Calculated properties

At the PBE level, NiSnTa2O8 (space group C2/m) shows a cell volume of 339.3 Å³ and a number of atoms in the cell of 24.
At the r2SCAN level, orthorhombic ordered Ta1.5Nb1.5W (space group No. 44) shows a cell volume of 278.7 Å³ and a number of atoms in the cell of 16.
At the PET-OMat-S (machine-learned potential) level, monoclinic ordered Hg0.5Zn0.5Te (space group No. 6) shows a cell volume (12 atoms) of 396.5 Å³.
At the EAM (force field) level, monoclinic Ta3TiMo5 (space group No. 8) shows a cell volume (Z = 2) of 297.0 Å³.
According to r2SCAN, Cu6GeWS8 (space group F-43m) has a cell volume (64 atoms) of 1208 Å³.
According to optB88-vdW, bcc Ba has a cell volume (2 atoms) of 123.3 Å³ and a volume per atom of 61.65 Å³.
According to r2SCAN+rVV10, monoclinic Rb2Cr2Se2S (space group No. 12) has a cell volume of 369.9 Å³, a number of formula units Z of 2 and a volume per atom of 26.42 Å³.
At the PBE level, Cr2PtAu (space group Cmmm) shows a cell volume (8 atoms) of 120.7 Å³.
At the r2SCAN+U+rVV10 level, monoclinic Tl3Co2Cl8 (space group No. 12) shows a cell volume (26 atoms) of 718.4 Å³.
According to HSE06+D3, tetragonal KPbOF (space group No. 129) has a cell volume (8 atoms) of 173.7 Å³.
At the PET-MAD-S 1.6+D3(BJ) (machine-learned potential) level, Cd4HgS2Se3 (space group R3m) shows a cell volume (hexagonal axes) of 813.7 Å³ and a number of formula units Z of 3.
At the AM05 level, Hf2Pd3Ag (space group P4mm) shows a cell volume of 100.3 Å³, a number of formula units Z of 1 and a volume per atom of 16.71 Å³.
At the r2SCAN level, monoclinic Mn12Ge5 (space group No. 12) shows a cell volume of 500.8 Å³, a number of formula units Z of 2 and a volume per atom of 14.73 Å³.
At the r2SCAN+D3(BJ) level, monoclinic ordered TiS0.5Te1.5 (space group No. 6) shows a cell volume (6 atoms) of 153.1 Å³ and a volume per atom of 25.51 Å³.
According to r2SCAN+rVV10, orthorhombic V4Nb2MoWSe16 (space group No. 38) has a cell volume of 1009 Å³, a number of formula units Z of 2 and a volume per atom of 21.02 Å³.
At the PBE+D3(BJ) level, As2Te3 (space group C2/m) shows a cell volume of 549.0 Å³ and a number of atoms in the cell of 20.